We ran r2SCAN on PdSe (space group P42/mbc) and found that its static dielectric constant ε_0 is 24.5. When Al2 N7 Sc5 (space group R-3m) is calculated with r²SCAN+rVV10 (remark: doubtful: it includes the strain energy of another functional's geometry), the E_form is -1.99 eV atom⁻¹. We ran r2SCAN on Al2 N4 Sr3 (space group Pnna) (temperature: 600 K) and found that its κ_L along a is 1.6 W/m·K, its LTC along the b-axis is 3.7 W/m·K and its c-axis phonon thermal conductivity k_ph is 1.5 W/m·K. We ran r2SCAN on FeGa2Se3S (space group P1) and found that its second-order elastic constant C44 is 35.6 GPa, its second-order elastic constant C55 is 35.0 GPa, its second-order elastic constant C66 is 34.6 GPa, its second-order elastic constant C14 is 0.8 GPa, its second-order elastic constant C15 is 3.1 GPa and its second-order elastic constant C16 is -2.0 GPa. We ran r²SCAN+rVV10 on hcp Zn (space group P6_3/mmc) and found that its average surface energy γ_avg of the Wulff particle is 0.86 J m⁻², its area fraction of the dominant facet family in the Wulff shape is 36 %, its flatness of the equilibrium crystal shape is 1.55, its elongation of the equilibrium morphology is 1, its Wulff shape sphericity Ψ is 0.90 and its formation energy of a 5-nanometer particle is 0.101 eV atom⁻¹. In the lab, it shows a mean surface energy of 0.83 J/m² (solid-vapor, at the melting point). We ran r²SCAN with HSE06 band edges on interstitial H in ZnAl2O4 spinel (space group Fd-3m) (in the growth that favours it most) and found that its formation energy in the +1 charge state with the Fermi level at the valence band maximum is -1.00 eV, its formation energy in the 0 charge state with the Fermi level at the valence band maximum is 3.72 eV and its formation energy in the -1 charge state with the Fermi level at the valence band maximum is 8.00 eV. When Co1 Rh1 Zn1 Zr1 (space group F-43m) is calculated with r2SCAN, the mean atoms-in-molecules (AIM) charge on Zr is 1.58 e, the mean atoms-in-molecules (AIM) charge on Co is -0.46 e, the mean atoms-in-molecules (AIM) charge on Rh is -1.21 e and the mean atoms-in-molecules (AIM) charge on Zn is 0.09 e. We ran r2SCAN on a sodium-on-hafnium substitution (Na_Hf) in a-O66.67Hf33.33 (arithmetic mean over sites) (remark: the same calculation in HSE06 failed its lab check; a learned potential made the glass) and found that its (−/2−) charge transition level above the VBM is 1.18 eV, its (2−/3−) charge transition level above the VBM is 0.65 eV and its (−/3−) charge transition level above the VBM is 0.91 eV. When Cs2BaU2O7 (space group I4/mmm) is calculated with r²SCAN+U shifted to the HSE06 gap, the photon energy at which the direct absorption coefficient reaches 1 μm⁻¹ is 5.08 eV, the calculated absorption onset relative to the band gap is 1.34 eV, the photon energy at which the direct absorption coefficient reaches 10 μm⁻¹ is 5.35 eV, the α_dir(589 nm) is 0.00 per μm and the limiting efficiency of a 0.5-micrometre-thick solar cell based on the direct absorption spectrum is 0.1 %. When an aluminum-on-silicon substitution (Al_Si) in Ca1 O7 Si2 Zr1 (space group C2) (defect formation energy minimized over growth conditions) is calculated with r²SCAN with HSE06 band edges, the formation energy in the +1 charge state with the Fermi level at the valence band maximum is 2.69 eV, the formation energy in the 0 charge state with the Fermi level at the valence band maximum is 2.35 eV and the formation energy in the -1 charge state with the Fermi level at the valence band maximum is 3.59 eV. We ran r2SCAN on Cr1 Mn1 Ni2 (space group I4/mmm) and found that its second-order elastic constant C11 is 227 GPa, its second-order elastic constant C12 is 109 GPa, its second-order elastic constant C13 is 123 GPa, its second-order elastic constant C33 is 280 GPa, its second-order elastic constant C44 is 146 GPa and its second-order elastic constant C66 is 130 GPa. When Mg2 Pd1 Sr1 (space group Cmcm) is calculated with r2SCAN, the plasma frequency is 4.5 eV, the r.m.s. band velocity at the Fermi level is 0.58 ×10⁶ m/s, the DOS at E_F summed over both spin channels is 0.59 per eV per atom, the electron–phonon coupling constant λ is 0.32, the λ_tr is 0.30 and the phonon energy ħω where cumulative λ_tr(ω) reaches λ_tr/2 is 12 meV. When a neutral missing manganese atom (v_Mn) in F5 Li2 Mn1 (space group C2/c) (supercell size: 32 atoms) is calculated with r2SCAN, the M_tot per cell is 3 μ_B and the largest atomic spin magnetic moment is 2.534 μ_B. We ran r²SCAN+rVV10 on an Amm2 KNbO3 (010)/P4mm BaTiO3 (110) stack, coincidence cell 2 and found that its interface separation energy is 2.69 J m⁻², its minimum distance across the interface d_min is 2.06 Å and its interface dipole barrier is 0.440 eV. When Hg1 I3 K1 (space group Pna2_1) is calculated with r²SCAN+rVV10, the conduction-band effective mass is 0.53 m0. When a (010) thin film of Al5 Fe6 Mn1 (film thickness ~12 Å, {110}-oriented with respect to the parent cubic axes, Sn in place of the outermost Al) is calculated with r2SCAN, the density of states N(E) averaged over approximately E_F ± 0.2 eV is 0.883 states/eV per atom, the spin polarization around the Fermi energy is -33.63 % and the largest atomic spin magnetic moment is 2.821 μ_B.